Simulation summary

* Pb$_2$ZrBaO$_6$ (P4mm): SevenNet-l3i5 (machine-learned potential) (remark: doubtful: it relaxed to a cell whose proportions differ from the given one's by over 8%) volume of the conventional unit cell 167.0 Å³, number of atoms in the cell 10, volume per atom 16.70 Å³
* RhTaGe (F$\bar{4}$3m): r2SCAN meta-GGA volume of the conventional unit cell 209.0 Å³, number of atoms in the cell 12
* Pb$_2$C (I$\bar{4}$m2): optB86b-vdW volume of the conventional unit cell 300.0 Å³, number of formula units Z 4, volume per atom 25.00 Å³
* Ge$_2$SbGaTe$_5$ (P3m1): rev-vdW-DF2 volume of the conventional unit cell (9 atoms) 255.5 Å³
* beta-GaS: r²SCAN+D3(BJ) volume of the conventional unit cell 173.1 Å³, number of atoms in the cell 8, volume per atom 21.64 Å³
* Ti$_2$BaP$_2$ (I4/mmm): DFT-LDA volume of the conventional unit cell 206.3 Å³, number of atoms in the cell 10, volume per atom 20.63 Å³
* Y3PdAl3Si2 (P-62m): DFT-LDA volume of the conventional unit cell (Z = 1) 166.5 Å³
* ZrHf$_3$O$_8$ (P$\bar{4}$m2): SevenNet-l3i5 (machine-learned potential) volume of the conventional unit cell 136.6 Å³, number of formula units Z 1
* Al$_2$Ni$_4$Ir$_2$C (P4/mmm): SCAN+rVV10 volume of the conventional unit cell (Z = 1) 102.4 Å³
* Mo$_9$Ta$_2$ (P$\bar{1}$): r2SCAN meta-GGA volume of the conventional unit cell (11 atoms) 176.1 Å³, volume per atom 16.01 Å³
* SnGeSeTe (Amm2): DFT (PBE) volume of the conventional unit cell 688.4 Å³, number of formula units Z 6
* Rb$_4$GeP$_4$Se$_{12}$ (Pca2$_1$): LAK volume of the conventional unit cell 2671 Å³, number of formula units Z 4